Computed values

CdSnO₃ [R3c, no. 161] | WC | directionally averaged hole effective mass (harmonic mean) 2.280 m_e | ΔE (vs. R3̄ phase) 28.21 meV per atom